With PBEsol, we obtain for tetragonal Pt (I4/mmm, tetragonal) a volume of the conventional unit cell (2 atoms) of 30.35 Å³.
Calculations on V3GeC2 (P63/mmc) with r²SCAN yield a unit-cell volume of 130.1 Å³ and a number of formula units Z of 2.
Calculations on orthorhombic Br4CaMn (Fdd2, orthorhombic) with r²SCAN+U yield a cell volume (Z = 8) of 1437 Å³.
With PBE0, we obtain for cubic CaF2 (Fm-3m, cubic) a unit cell volume of 163.2 Å³, a number of formula units Z of 4 and a volume per atom of 13.60 Å³.
Calculations on In5GaP6 (Pm) with LDA yield a unit-cell volume (12 atoms) of 286.8 Å³ and a volume per atom of 23.90 Å³.
With SCAN, we obtain for K2AgIn3Se6 (C2/c) a cell volume V of 2910 Å³ and a number of formula units Z of 8.
With r²SCAN, we obtain for trigonal N4Nb5 (P31m, trigonal) a unit cell volume (54 atoms) of 626.9 Å³ and a volume per atom of 11.61 Å³.
With rev-vdW-DF2, we obtain for AgBi3 (Imm2) a unit cell volume of 231.8 Å³, a number of atoms in the cell of 8 and a volume per atom of 28.98 Å³.
Calculations on hexagonal CNTi2 (P63/mmc, hexagonal) with MACE-MPA-0 (machine-learned potential) yield a unit-cell volume (8 atoms) of 80.31 Å³.
Calculations on La2ZnSnO6 (Fm-3m) with PBEsol yield a volume of the conventional unit cell (Z = 4) of 511.2 Å³.
With r²SCAN+D4, we obtain for AsTeSe4 (C2/m) a volume of the unit cell (Z = 2) of 302.4 Å³.
Calculations on orthorhombic BaZn (Pnma, orthorhombic) with r²SCAN yield a unit-cell volume (8 atoms) of 278.6 Å³.